Calculated properties

NaGd2RuO6 (P21/c) / r²SCAN / Gd NQCC (absolute value): 556 MHz / highest ν_NQR(Gd): 304 MHz / principal component of the electric field gradient at the ruthenium site: 2.15 ×10²¹ V/m² / electric field gradient asymmetry η at the ruthenium nucleus: 0.57 / Ru NQCC (absolute value): 23.9 MHz / highest ν_NQR(Ru): 6.78 MHz
Cs3MoCl6 (#163) / r2SCAN+U+rVV10 / Cl NQCC (absolute value): 20.9 MHz / highest ν_NQR(Cl): 10.4 MHz
Zr4NiPd (#124) / r²SCAN / Ni NQCC (absolute value): 7.25 MHz / highest ν_NQR(Ni): 3.63 MHz / principal component of the electric field gradient at the palladium site: -8.04 ×10²¹ V/m² / electric field gradient asymmetry η at the palladium nucleus: 0.00 / Pd NQCC (absolute value): 128 MHz / highest ν_NQR(Pd): 38.5 MHz
ScMgRh2Ga2 (P-3m1) / r²SCAN / Ga NQCC (absolute value): 31.4 MHz / highest ν_NQR(Ga): 15.7 MHz